Simulation summary

r2SCAN+rVV10 gives C15H7NO3S [P-1] an average Bader volume of C of 10.7 Å3, an average Bader volume of H of 5.9 Å3, an average Bader volume of O of 17.2 Å3, an average Bader volume of N of 7.5 Å3 and an average Bader volume of S of 22.0 Å3. r2SCAN gives TiCo$_4$Rh [F-43m, cubic] an average Bader volume of Ti of 9.6 Å3, an average Bader volume of Co of 11.5 Å3 and an average Bader volume of Rh of 17.2 Å3. r2SCAN predicts that YMgGa$_3$ [I-4m2, tetragonal] has an average Bader volume of Y of 17.8 Å3, an average Bader volume of Mg of 6.2 Å3 and an average Bader volume of Ga of 24.9 Å3. r2SCAN+U gives V(OH)F [P212121] an average Bader volume of V of 10.3 Å3, an average Bader volume of O of 13.7 Å3, an average Bader volume of H of 1.7 Å3 and an average Bader volume of F of 12.4 Å3.